DFT results

Q: What does PBEsol give for tetragonal CoMn4Ta5 (P4/mmm, No. 123)?
A: The elastic constant C13 is 160.9 GPa, the elastic constant C33 is 421.9 GPa, the elastic constant C44 is 82.05 GPa, the largest spin moment on one atom is 1.220 μB, the Poisson's ratio (Hill average) is 0.322 and the longitudinal speed of sound in a polycrystal is 5.226 km/s.

Task: estimate the r²SCAN+DMFT at 600 K, paramagnetic result for TiNb2O6 (P321).
Answer: largest instantaneous local moment along one axis by DMFT 1.44 μB, paramagnet's largest lasting local moment along one axis by DMFT 0.70 μB and paramagnet's gap by DMFT 0.0 eV